Computed values

| compound | space group | method | remark | net magnetic moment [μB/formula unit] |
|---|---|---|---|---|
| LaRh2O6 | P-31m | WC | other calculations of this phase find no net moment | 2.73 |
| W2Mo2CH2 | Pbam | r2SCAN | - | 0.00 |